Simulation summary

Task: estimate the DFT (r2SCAN) result for HfMoN [P4/nmm].
Answer: shear modulus 157 GPa and E 394 GPa

Q: What does DFT (r2SCAN) give for TaW [Cmmm]?
A: The shear modulus is 77.2 GPa, the E is 210 GPa, the Poisson coefficient is 0.36, the D_calc is 18 g cm⁻³, the inverse volume compressibility is 256 GPa and the universal elastic anisotropy (AU) is 0.19.

Task: estimate the DFT (r2SCAN) result for Mg2Pt3O8 [R-3m].
Answer: shear modulus 43.5 GPa, E 119 GPa, Poisson coefficient 0.36, D_calc 8.29 g cm⁻³, inverse volume compressibility 144 GPa and universal elastic anisotropy (AU) 3.6

Q: What does DFT (r2SCAN) give for Ba8In2Sn [C2/m]?
A: The shear modulus is 9.0 GPa, the E is 22.5 GPa, the Poisson coefficient is 0.25, the D_calc is 4.65 g cm⁻³, the inverse volume compressibility is 14.1 GPa and the universal elastic anisotropy (AU) is 0.80.

Task: estimate the r2SCAN+rVV10 result for ordered Cs0.5K0.5Te [P-62m].
Answer: shear modulus 4 GPa and E 12 GPa

Q: What does DFT (r2SCAN) give for NaMgZnBeScSe5 [Pm]?
A: The shear modulus is 33 GPa and the E is 82 GPa.

Task: estimate the DFT (r2SCAN) result for LaMg4Ga2 [Cmmm].
Answer: shear modulus 34.9 GPa, E 85.6 GPa, Poisson coefficient 0.22, D_calc 3.90 g cm⁻³, inverse volume compressibility 51.8 GPa and universal elastic anisotropy (AU) 0.50

Q: What does DFT (r2SCAN) give for Mn3Ge5 [P-4n2]?
A: The shear modulus is 64 GPa.